Calculated properties

compound	space group	functional	result
tetragonal Ba₂ZrO₄ (001) grown on InSe (0001) [P6₃/mmc]	-	r2SCAN+rVV10 with HSE06 band edges	VBO (Ba₂ZrO₄ − InSe) 0.49 eV; CBO (Ba₂ZrO₄ − InSe) 3.98 eV
pyrochlore yttrium digermanate	-	r2SCAN shifted to the HSE06 gap	direct-transition absorption onset at α = 10 × 10⁴ cm⁻¹ 6.30 eV; α at 589 nm (direct transitions only) 0.00 per μm; ideal solar cell efficiency η (thickness L = 0.5 μm, direct absorption) 0.0 %
rhombohedral K₃LiPb₃O₈	R3̄m	r2SCAN + SOC	r2SCAN band gap with spin-orbit coupling 1.59 eV
orthorhombic MnO₃Cl	Cmc2₁	r2SCAN+rVV10	atomic volume 16.4 Å^3/atom